First-principles data

According to DFT (r2SCAN), BiSc6O12 (R-3) has an energy above hull of 73 meV/atom, a cohesive energy of 6.33 eV/atom, a states at Fermi level of 0.38 per eV per atom, an unenhanced Sommerfeld coefficient of 17.1 mJ/(mol K²), a density of 4.98 g/cm³ and a formation energy with spin-orbit coupling of -3.123 eV/atom.
According to PBEsol+DMFT, CoCu<sub>5</sub> (P2/m, monoclinic) has an electronic heat capacity coefficient γ of 32.370 mJ/(mol K²).
According to DFT (r2SCAN), Ti<sub>3</sub>W (P2<sub>1</sub>/m, monoclinic) has an energy above hull of 69 meV/atom, a cohesive energy of 5.46 eV/atom, a states at Fermi level of 1.42 per eV per atom, an unenhanced Sommerfeld coefficient of 13.44 mJ/(mol K²), a density of 8.09 g/cm³ and a formation energy with spin-orbit coupling of 0.050 eV/atom.
At the DFT (r2SCAN) level, Mg<sub>2</sub>Ir<sub>5</sub>InSi<sub>2</sub> (P4/mbm, tetragonal) shows an energy above hull of 46 meV/atom, a cohesive energy of 5.61 eV/atom, a states at Fermi level of 0.29 per eV per atom, an unenhanced Sommerfeld coefficient of 6.8 mJ/(mol K²), a density of 12.68 g/cm³ and a formation energy with spin-orbit coupling of -0.510 eV/atom.
According to DFT (r2SCAN), Ag<sub>3</sub>ZrF<sub>8</sub> (Pm-3m, cubic) has an energy above hull of 58 meV/atom, a cohesive energy of 4.15 eV/atom, a states at Fermi level of 0.70 per eV per atom, an unenhanced Sommerfeld coefficient of 19.8 mJ/(mol K²) and a density of 5.82 g/cm³.
At the PBEsol+DMFT level, Hf<sub>2</sub>CrIn (Cmmm, orthorhombic) shows an electronic heat capacity coefficient γ of 7.664 mJ/(mol K²).
At the PBEsol+DMFT level, TaMoIr<sub>10</sub> (C2/m, monoclinic) shows an electronic heat capacity coefficient γ of 17.76 mJ/(mol K²).
At the DFT (r2SCAN) level, PtZn8 (I4/mmm) shows an energy above hull of 62 meV/atom, a cohesive energy of 2.10 eV/atom, a states at Fermi level of 0.22 per eV per atom, an unenhanced Sommerfeld coefficient of 4.77 mJ/(mol K²), a density of 9.47 g/cm³ and a formation energy with spin-orbit coupling of -0.153 eV/atom.